Simulation summary

Compound & Symmetry & Case & Theory & Result \\
\hline
Th2N2Se & P-3m1 & at 600 K & DFT-r2SCAN & lattice thermal conductivity (a) 8.8 W/(m K); lattice thermal conductivity (b) 8.8 W/(m K); lattice thermal conductivity (c) 3.8 W/(m K) \\
LuCuO2 & P63/mmc, no. 194 & temperature: 300 K & DFT-r2SCAN & lattice thermal conductivity (a) 20 W/(m K); lattice thermal conductivity (b) 20 W/(m K); lattice thermal conductivity (c) 23 W/(m K) \\
ZnMnS2 & P3m1, no. 156 & temperature: 300 K & DFT-r2SCAN & lattice thermal conductivity 20 W/(m K); isotopically pure lattice thermal conductivity 20 W/(m K); lattice thermal conductivity in 100 nm grains 7.8 W/(m K); lattice thermal diffusivity 11 mm²/s; isochoric heat capacity 1.83 MJ/(m³ K); heat capacity weighted anharmonic linewidth percent of frequency 1.7 \\
strontium zinc oxysulfide (SrZnOS) & Cmc21, no. 36 & temperature: 300 K & DFT-r2SCAN & lattice thermal conductivity 5.3 W/(m K); isotopically pure lattice thermal conductivity 5.3 W/(m K); lattice thermal conductivity in 100 nm grains 3.6 W/(m K); lattice thermal diffusivity 2.8 mm²/s; isochoric heat capacity 1.88 MJ/(m³ K); heat capacity weighted anharmonic linewidth percent of frequency 1.8 \\